DFT results

[HISS] CdZn₂S₂Se in C222, no. 21: volume of the unit cell (Z = 2) = 241.1 Å³
[WC] Ag₅F₄Br in I4/m, no. 87: volume of the unit cell = 317.9 Å³, number of formula units Z = 2
[r²SCANh] rhombohedral lanthanum gallium oxide: volume of the unit cell (hexagonal axes) = 351.0 Å³, number of formula units Z = 6
[optB88-vdW] NbV2C2 in R-3m: volume of the unit cell (hexagonal axes, 15 atoms) = 168.1 Å³